Formula & Space group & Method & Remark & Result \\
\hline
Tl$_2$WO$_4$ & C2 & r2SCAN+rVV10 & - & total magnetic moment 0.00 μB per formula unit \\
ReCu$_2$Cl$_6$ & R$\bar{3}$ & rSCAN & not the ground state & magnetic moment 3.00 μB/formula unit \\
TeO$_2$ & P$\bar{4}$2$_1$m & r2SCAN+rVV10 & - & net magnetic moment 0.00 μB per formula unit \\
Cr2O3 & C2/m & r2SCAN+U & - & total magnetic moment per formula unit 0.00 μB \\
LiAl(CO$_3$)$_2$ & R$\bar{3}$ & DFT-r2SCAN & - & net magnetisation per formula unit 0.00 μB \\
MnTa$_2$F$_{12}$ & P$\bar{1}$ & SOGGA & - & magnetic moment per formula unit 5.00 μB \\
MnNi3N & Pm-3m & DFT-r2SCAN & - & magnetic moment 5.41 μB per formula unit \\
IrCoAl$_2$ & P4/mmm & DFT-PBE & - & total spin moment 0.26 μB per formula unit \\
MgTi$_5$N$_6$ & C2/m & DFT-PBEsol & - & magnetic moment 0.00 μB per formula unit \\
C15 TmPt$_2$ & - & revPBE+D3 & 4f moments left out & net magnetic moment 0.00 μB/formula unit \\
A-type Sm$_2$O$_3$ & - & DFT-PBEsol & other calculations of this phase find no net moment & magnetic moment 10.0 μB/formula unit \\
Cu2SnTe3 & Cc & DFT-HSE06 & - & net magnetic moment 0.00 μB/formula unit \\
Y$_3$Fe$_2$CoNi$_6$ & R$\bar{3}$m & DFT-r2SCAN & - & net magnetic moment 7.61 μB per formula unit \\
CsCu$_2$In$_9$ & P6/mmm & r2SCAN+rVV10 & - & total magnetic moment 0.00 μB/formula unit \\
Ga$_7$BSe$_{20}$ & Cm & rev-vdW-DF2 & - & net magnetisation per formula unit 0.00 μB \\
BaV3NS4 & P21/c & DFT-r2SCAN & - & net moment per formula unit 0.00 μB \\